Simulation summary

Ca8Ga12O27 (R3m) was studied in the Bethe-Salpeter equation (on r2SCAN's bands), where its S_1 exciton binding energy (BSE) equals 1.505 eV, its E(first bright exciton) − E(S_1) equals 1495 meV, its energy of the first non-dark singlet exciton relative to the lowest singlet equals 0.000 meV, its total oscillator strength per unit volume of the lowest-energy bright exciton equals 0.64 per nm³, its polarization-maximized oscillator strength of the lowest bright excitonic transition equals 1.0 per nm³ and its E(S_1) − E(T_1) equals 1021.8 meV.